Calculated properties

| crystal | space group | system | theory | remark | result |
|---|---|---|---|---|---|
| La2HfO5 | Cmcm | - | DFT-r2SCAN | - | shear modulus 24.2 GPa; Young's modulus 68.3 GPa; Poisson ratio 0.41; density 6.34 g/cm³; hydrostatic bulk modulus 127 GPa; universal anisotropy index 25 |
| SrPuN2 | P63/mmc | - | DFT-r2SCAN | - | electrons per atom (filled shells, Pu 6d) 1.7; band centre from the valence band top (filled shells, Pu 6d) -2.81 eV; electrons per atom (filled shells, Pu 5f) 5.0; band centre from the valence band top (filled shells, Pu 5f) -1.23 eV; electrons per atom (filled shells, N 2p) 4.1; band centre from the valence band top (filled shells, N 2p) -2.47 eV |
| wurtzite-derived Mg<sub>2</sub>SbN<sub>3</sub> | - | at 300 K | DFT-r2SCAN | - | cubic forces at classical thermal displacements percent of harmonic 16; four phonon percent of heat carrying phonons scattering 2; tunnelling percent of conductivity 0.00 |
| Mg2MnVO4 | P2/m | - | r2SCAN+U | - | bulk modulus 169 GPa |
| CaSn(BO<sub>3</sub>)<sub>2</sub> | #148 | - | r2SCAN+U, scaled to measurement | - | energy of Mn²⁺'s emission from r2SCAN+U 2.30 eV |
| Ti2N2O | I4/mmm | - | OFR2 | - | volume 14.0 Å³ per atom |
| TaNb<sub>2</sub>Ru | #123 | 99Ru Mössbauer spectrum | DFT-r2SCAN | - | isomer shift against Ru metal (Ru) -0.02 mm/s; quadrupole coupling (Ru) -0.48 mm/s; field gradient Vzz (Ru) -6.22 ×10²¹ V/m²; field gradient's asymmetry (Ru) 0.00 |
| Mg<sub>4</sub>InGa<sub>2</sub> | #166 | - | DFT-r2SCAN | - | states at the Fermi level per eV per atom of its element (In 5s) 0.20; states at the Fermi level per eV per atom of its element (In 5p) 0.16; states at the Fermi level per eV per atom of its element (Ga 4s) 0.035; states at the Fermi level per eV per atom of its element (Ga 4p) 0.60 |
| Ba<sub>4</sub>AsPCl<sub>2</sub> | #10 | - | r2SCAN+rVV10 | - | field gradient Vzz (As) 3.49 ×10²¹ V/m²; field gradient's asymmetry (As) 0.08; quadrupole coupling size (As) 26.3 MHz; highest NQR line (As) 13.2 MHz; field gradient Vzz (P) 1.41 ×10²¹ V/m²; field gradient's asymmetry (P) 0.09 |
| Ca<sub>4</sub>P<sub>2</sub>Se | #227 | holes | r2SCAN + spin-orbit coupling | - | highest power factor over relaxation time (300 K) 53 ×10¹⁰ W/(m K² s); highest power factor over relaxation time (600 K) 57 ×10¹⁰ W/(m K² s); highest power factor over relaxation time (900 K) 58 ×10¹⁰ W/(m K² s) |
| Sr<sub>3</sub>BiAlO<sub>6</sub> | #14 | - | DFT-r2SCAN | - | nearest neighbours (Al–O) 1.86 Å; nearest neighbours (Bi–O) 2.08 Å; nearest neighbours (Sr–O) 2.41 Å |
| RhPt6Cu5 | Immm | - | DFT-r2SCAN | - | reflectance (450 nm) 63 %; reflectance (550 nm) 70 %; reflectance (633 nm) 73 %; reflectance (650 nm) 74 % |
| BaCu2Zn | R-3m | - | DFT-r2SCAN | - | colour CIELAB (L*) 82; colour CIELAB (a*) 2; colour CIELAB (b*) 6; colour CIELAB (C*) 7 |
| ordered TiTa<sub>0.5</sub>Nb<sub>2.5</sub> | #139 | - | DFT-r2SCAN | - | net moment 0.00 μB per atom |
| BiMg<sub>2</sub>O<sub>4</sub> | #12 | - | DFT-r2SCAN | - | net moment 0.00 μB per atom |
| ZnMoF<sub>6</sub> | #148 | - | DFT-PBEsol | - | net moment 0.25 μB per atom |
| Ta<sub>3</sub>HfO<sub>8</sub> | #47 | - | TPSS | - | calculated band gap 0.00 eV |
| NbV<sub>5</sub>Mo<sub>2</sub> | #139 | - | DFT-r2SCAN | - | states at the Fermi level per eV per atom of its element (Nb 4d) 0.61; states at the Fermi level per eV per atom of its element (V 3d) 1.05; states at the Fermi level per eV per atom of its element (Mo 4d) 0.50 |
| Ca<sub>6</sub>Si<sub>2</sub>O | #225 | electrons | r2SCAN + spin-orbit coupling | The undoped crystal's own electrons and holes change the coefficient by 10 μV/K or more up to 10¹⁸ per cm³ at 600 K and up to 10¹⁹ at 900 K, and the second set's often at heavier doping and lower temperature too. Those values hang on the gap, and on giving electrons and holes the same relaxation time. r2SCAN usually makes a gap too narrow. HSE06 gives these bands a gap of 0.73 eV | highest power factor over relaxation time (with a coefficient of at least 100 microvolt per K, 600 K) 12 ×10¹⁰ W/(m K² s); highest power factor over relaxation time (with a coefficient of at least 100 microvolt per K, 900 K) 22 ×10¹⁰ W/(m K² s) |
| ordered Sc<sub>2</sub>Te<sub>2.5</sub>S<sub>0.5</sub> | #12 | electrons | r2SCAN + spin-orbit coupling | The undoped crystal's own electrons and holes change the coefficient by 10 μV/K or more up to 10²⁰ per cm³ at 300 K, up to 10²¹ at 600 K and up to 10²¹ at 900 K, and the second set's often at heavier doping and lower temperature too. Those values, of which some even have their sign reversed, hang on the overlap, and on giving electrons and holes the same relaxation time. r2SCAN can close a real gap | highest power factor over relaxation time (600 K) 5.9 ×10¹⁰ W/(m K² s); highest power factor over relaxation time (900 K) 8.6 ×10¹⁰ W/(m K² s) |
| LaNbNi<sub>2</sub>Sn<sub>2</sub> | #31 | - | DFT-HSE06 | - | calculated least direct gap 0.52 eV; calculated band gap with spin-orbit coupling 0.34 eV; calculated least direct gap with spin-orbit coupling 0.43 eV |
| Sm<sub>2</sub>InGe<sub>2</sub> | #127 | - | DFT-r2SCAN | - | superconducting temperature at other mu star without 4f moments (0.10) 1.9 K; superconducting temperature at other mu star without 4f moments (0.16) 0.66 K |
| Zr<sub>3</sub>ZnN<sub>2</sub> | #194 | - | PET-MAD-S 1.6 (machine-learned potential) | - | bulk modulus 153 GPa |
| farringtonite-type Co<sub>3</sub>(PO<sub>4</sub>)<sub>2</sub>(0 1 1) | #14 | terminated by O (out of PO) over Co, O, P (out of PO) and O | r2SCAN+U | - | surface energy 0.64 J/m² |